First-principles data

We ran r2SCAN on hexagonal AsCa₃GaO₃ (P6₃/mmc, hexagonal) and found that its electron effective mass is 0.21 mₑ.
We ran LDA on cubic F₆GeNaTl (F4̄3m, cubic) (remark: doubtful) and found that its electron effective mass is 1.03 mₑ.
When triclinic C₁₄H₁₅O₂₂S₄Sc₃ (P1̄, triclinic) is calculated with r2SCAN+rVV10, the electron effective mass is 4.40 mₑ.
When monoclinic CdMg₂O₃ (Cc, monoclinic) is calculated with r2SCAN, the electron effective mass is 0.33 mₑ.
We ran r2SCAN on monoclinic AlVO₄ (aluminum vanadate) (P2/c, monoclinic) and found that its electron effective mass is 2.80 mₑ.
We ran HSE06 on BaIn2PbCl6 (R3) and found that its electron effective mass is 1.28 mₑ.
When trigonal Al₃Ca₃NbO₁₄Si₂ (P321, trigonal) is calculated with LDA (remark: doubtful), the electron effective mass is 2.62 mₑ.
When Lu2GeTe (I-42d) is calculated with r2SCAN+D3(BJ), the electron effective mass is 0.85 mₑ.
We ran r2SCAN+rVV10 on triclinic C₁₁H₁₄N₄ (P1̄, triclinic) and found that its electron effective mass is 18.00 mₑ.
We ran r2SCAN on ThTaN3 (Pm-3m) and found that its electron effective mass is 0.22 mₑ.
We ran r2SCAN+rVV10 on BaSnBr6 (C2/m) and found that its electron effective mass is 0.28 mₑ.
We ran HSE06 + SOC on hexagonal GST124 (R3̄m, rhombohedral) and found that its electron effective mass is 0.10 mₑ.